Calculated properties

| crystal | symmetry | method | remark | phonon ω_min (imaginary modes negative) [cm⁻¹] |
|---|---|---|---|---|
| MnRh2TeO8 | #10 | r2SCAN+U | has imaginary modes | -60 |
| W2O3I4 | P2/m | r2SCAN+U+rVV10 | has imaginary modes | -45 |